Computed values

MgNbRh2 in Fm-3m; HISS; volume of the conventional unit cell (Z = 4) 239.9 Å³
tetragonal CaWS₄ in I4₁/a; mBEEF; volume of the conventional unit cell 609.8 Å³; number of atoms in the cell 24